{"compound": "intermetallic NaLaPd10", "space_group": "P6/mmm, no. 191", "method": "PET-OMat-S (machine-learned potential)", "conventional cell volume (Z = 1) [Å³]": 222.1}
{"compound": "intermetallic NbNiAl2", "space_group": "Pmmn, no. 59", "method": "r²SCAN", "conventional cell volume [Å³]": 116.3, "number of atoms in the cell": 8}
{"compound": "LaNiAl4Ge2", "space_group": "R-3m", "method": "r²SCAN", "conventional cell volume (hexagonal axes, Z = 3) [Å³]": 467.7}
{"compound": "TlHgBr2F", "space_group": "P2_1/m, no. 11", "method": "r2SCAN+rVV10", "conventional cell volume [Å³]": 281.2, "number of atoms in the cell": 10}
{"compound": "PbTi2SnO6 (lead titanium tin oxide)", "space_group": "Amm2, no. 38", "method": "mBEEF", "conventional cell volume (20 atoms) [Å³]": 280.7, "volume per atom [Å³]": 14.04}
{"compound": "Mg4Cl3FAt4", "space_group": "I-42m, no. 121", "method": "HSE06+D3", "conventional cell volume [Å³]": 666.4, "number of formula units Z": 2, "volume per atom [Å³]": 27.77}
{"compound": "Al2SeSCl2", "space_group": "Pm, no. 6", "method": "rev-vdW-DF2", "conventional cell volume [Å³]": 147.7, "number of atoms in the cell": 6}
{"compound": "ZnInGaTe4 (zinc indium gallium telluride)", "space_group": "I-4, no. 82", "method": "r²SCAN", "conventional cell volume [Å³]": 454.2, "number of formula units Z": 2}
{"compound": "rock-salt InN", "space_group": "Fm-3m", "method": "PBE+D3", "conventional cell volume (8 atoms) [Å³]": 104.1}
{"compound": "SrPtAs2 (strontium platinum arsenide)", "space_group": "P2/m, no. 10", "method": "r²SCAN", "conventional cell volume (4 atoms) [Å³]": 94.60}
{"compound": "Pt2SeS3", "space_group": "P-3m1, no. 164", "method": "r2SCAN+D3(BJ)", "conventional cell volume (12 atoms) [Å³]": 231.0, "volume per atom [Å³]": 19.25}
{"compound": "TaNb5C3S6", "space_group": "Cm, no. 8", "method": "r2SCAN+D3(BJ)", "conventional cell volume [Å³]": 474.8, "number of formula units Z": 2, "volume per atom [Å³]": 15.83}
{"compound": "TaMoReS6 (tantalum molybdenum rhenium sulfide)", "space_group": "Cm, no. 8", "method": "BEEF-vdW", "conventional cell volume (Z = 2) [Å³]": 355.9}
{"compound": "cadmium monoxide", "space_group": "R3m, no. 160", "method": "DFT-LDA", "conventional cell volume (hexagonal axes, 18 atoms) [Å³]": 281.8}
{"compound": "intermetallic HfTiLi2", "space_group": "P4mm, no. 99", "method": "r²SCAN", "conventional cell volume (4 atoms) [Å³]": 79.37, "volume per atom [Å³]": 19.84}
{"compound": "Zn4RhFeO7 (zinc rhodium iron oxide)", "space_group": "P6_3/mmc, no. 194", "method": "PBE+U", "conventional cell volume [Å³]": 309.7, "number of formula units Z": 2}
{"compound": "K2Ti2Si2O", "space_group": "I4/mmm, no. 139", "method": "r²SCAN", "conventional cell volume [Å³]": 352.9, "number of formula units Z": 2}
{"compound": "intermetallic CeNiHg", "space_group": "P-62m, no. 189", "method": "GGA-PBEsol", "conventional cell volume (9 atoms) [Å³]": 177.4}
{"compound": "CdMgSe2 (cadmium magnesium selenide)", "space_group": "P3m1, no. 156", "method": "GGA-PBEsol", "conventional cell volume [Å³]": 108.8, "number of formula units Z": 1}
{"compound": "FrFeF6", "space_group": "R-3m", "method": "B3LYP", "conventional cell volume (hexagonal axes) [Å³]": 473.6, "number of formula units Z": 3}
{"compound": "Sc2InGa2N5 (scandium indium gallium nitride)", "space_group": "C2/m, no. 12", "method": "r²SCAN", "conventional cell volume (20 atoms) [Å³]": 217.8}
{"compound": "HfTi4O10 (hafnium titanium oxide)", "space_group": "P-42_1m, no. 113", "method": "r²SCAN", "conventional cell volume [Å³]": 325.2, "number of atoms in the cell": 30}
{"compound": "intermetallic LaPt", "space_group": "Pnma, no. 62", "method": "r²SCAN", "conventional cell volume (16 atoms) [Å³]": 404.5}
{"compound": "CsLiSnCl6", "space_group": "P312", "method": "r²SCAN", "conventional cell volume [Å³]": 289.2, "number of atoms in the cell": 9}